When MgCdF4 (space group Cmmm) is calculated with PBEsol, the conventional cell volume is 157.3 Å³ and the number of formula units Z is 2.
When NbNiOs (space group Amm2) is calculated with r²SCAN, the unit cell volume is 344.2 Å³ and the number of formula units Z is 8.
We ran rVV10 on C8H24In2N2 (space group P21/c) (remark: doubtful: two programs disagree under rVV10) and found that its volume of the conventional unit cell (72 atoms) is 678.7 Å³.
When YNbO4 (space group P2/c) is calculated with HISS, the unit cell volume (12 atoms) is 144.5 Å³ and the volume per atom is 12.04 Å³.
We ran r²SCAN on Sr2NiCu3Si2 (space group P3m1) and found that its conventional cell volume (8 atoms) is 153.6 Å³.
We ran SOGGA on Sc2Hf3Fe (space group P63/mmc) and found that its cell volume V is 240.7 Å³, its number of atoms in the cell is 12 and its volume per atom is 20.06 Å³.
When MgZn5O6 (space group P3m1) is calculated with PBE, the unit-cell volume (12 atoms) is 148.4 Å³.
When RbPaI6 (space group C2/m) is calculated with r2SCAN+rVV10, the unit-cell volume is 751.5 Å³ and the number of atoms in the cell is 16.
We ran rev-vdW-DF2 on W5B21 (space group P63/m) and found that its unit cell volume (52 atoms) is 444.1 Å³ and its volume per atom is 8.540 Å³.
When orthorhombic MgSiN2 (space group Pna21) is calculated with LDA, the volume of the unit cell (16 atoms) is 166.1 Å³.
We ran r²SCAN on Lu6MoSb2 (space group P-62m) and found that its cell volume (9 atoms) is 232.7 Å³.
We ran r²SCAN on Li2Be3Ge (space group R-3m) and found that its volume of the conventional unit cell (hexagonal axes) is 208.4 Å³, its number of formula units Z is 3 and its volume per atom is 11.58 Å³.